Calculated properties

Formula	Space group	System	Method	Remark	Result
NiRh6Ir	C2/m, No. 12	-	r2SCAN meta-GGA	-	calculated band-gap energy 0.00 eV
Sc6Ge2AsTe3	C2/m	-	r2SCAN meta-GGA	-	DOS(EF) (with SOC) 0.24 per eV per atom
RuIrCu	P4/nmm	-	r2SCAN meta-GGA	-	4d-projected electron count per Ru site in the occupied bands 7.1; occupied Ru 4d band center relative to the Fermi level -3.28 eV; 5d-projected electron count per Ir site in the occupied bands 7.9; occupied Ir 5d band center relative to the Fermi level -3.63 eV; 3d-projected electron count per Cu site in the occupied bands 9.7; occupied Cu 3d band center relative to the Fermi level -2.84 eV
CuNiO2	I4122, No. 98	-	DFT (PBEsol)	-	mean atomic volume 10.1 Å3/atom
Na2PtS2	Cmc21, No. 36	-	HSE06+D3	-	total magnetic moment per atom 0.00 μ_B/atom
Zr4Nb4Si8Sb4Se3S	P4mm, No. 99	-	r2SCAN meta-GGA	-	⟨γ⟩_Wulff 0.60 J/m^2; Wulff area fraction of the main facet family 72 %; flatness of the equilibrium crystal shape 5.24; elongation of the equilibrium morphology 1; sphericity Ψ of the equilibrium particle shape 0.61; formation energy E_f of 5 nm NPs -0.702 eV/atom
Cu2FeSnS4	P-42m	-	r2SCAN meta-GGA	-	principal component of the electric field gradient at the copper site -0.64 ×10²¹ V/m²; magnitude of the Cu quadrupole coupling constant 3.41 MHz; highest nuclear quadrupole resonance frequency of copper 1.71 MHz; principal component of the electric field gradient at the iron site -12.5 ×10²¹ V/m²; EFG asymmetry parameter η at the Fe site 0.00
Cs6SI2Br2	C2/m, No. 12	-	r2SCAN+rVV10	-	magnitude of the I quadrupole coupling constant 16.7 MHz; highest nuclear quadrupole resonance frequency of iodine 4.52 MHz; principal component of the electric field gradient at the bromine site 0.56 ×10²¹ V/m²; EFG asymmetry parameter η at the Br site 0.18; magnitude of the Br quadrupole coupling constant 4.18 MHz; highest nuclear quadrupole resonance frequency of bromine 2.10 MHz
HfOSe	P213	-	r2SCAN meta-GGA	-	powder SHG coefficient 22.2 pm/V; largest second-harmonic generation d coefficient for all-parallel polarisations 30.4 pm/V; optical refractive index 2.749; Miller coefficient 0.079 pm/V
As2Se3 (arsenic triselenide)	C2/m, No. 12	electron transport	r2SCAN + spin-orbit coupling	The undoped crystal's own electrons and holes change the coefficient by 10 μV/K or more up to 10¹⁹ per cm³ at 900 K, and the second set's often at heavier doping and lower temperature too. Those values hang on the gap, and on giving electrons and holes the same relaxation time. r2SCAN usually makes a gap too narrow. HSE06 gives these bands a gap of 1.03 eV	thermopower at 300 K for a doping level of 1e+18 cm⁻³ -442 μV K⁻¹; thermopower at 300 K for a doping level of 1e+19 cm⁻³ -247 μV K⁻¹; thermopower at 300 K for a doping level of 1e+20 cm⁻³ -84 μV K⁻¹; thermopower at 300 K for a doping level of 1e+21 cm⁻³ -37 μV K⁻¹
RbBO2 (rubidium metaborate)	R-3c, No. 167	-	HSE06+D3	-	calculated direct gap Eg^dir 5.85 eV
Sc2ZrRh3	P4/mmm, No. 123	-	r2SCAN meta-GGA	metallic, and in good metals electrons carry most of the heat	bulk modulus divided by modulus of rigidity 6.15; vl 4.65 km s⁻¹; vt 1.70 km s⁻¹; Debye-averaged speed of sound 1.93 km s⁻¹; Debye characteristic temperature 223 K; minimum lattice thermal conductivity 0.68 W/mK